We ran r2SCAN on Ga4GeLa3 [I4/mcm] and found that its Drude plasma frequency is 2.77 eV, its square root of the mean-square Fermi velocity is 3.80 ×10⁵ m/s, its bulk resistivity × electron mean free path is 27.3 ×10⁻¹⁶ Ω m², its ħω_p,min is 2.57 eV, its ωp,max is 2.86 eV and its ρλ product along the best axis is 26.9 ×10⁻¹⁶ Ω m². We ran r2SCAN on Ti5Ir6Al [Immm] and found that its Drude plasma frequency is 3.63 eV, its square root of the mean-square Fermi velocity is 3.70 ×10⁵ m/s, its bulk resistivity × electron mean free path is 17.2 ×10⁻¹⁶ Ω m², its ħω_p,min is 1.95 eV, its ωp,max is 5.30 eV and its ρλ product along the best axis is 8.82 ×10⁻¹⁶ Ω m².